First-principles data

YPtZn₃ (Cmcm) by r²SCAN → width of the photon-energy range with hyperbolic dispersion 0.00 eV, average imaginary part of the interband relative permittivity (800–2500 nm) 38
YRuGa₄ (P2₁/m) by r²SCAN → width of the photon-energy range with hyperbolic dispersion 0.00 eV, average imaginary part of the interband relative permittivity (800–2500 nm) 47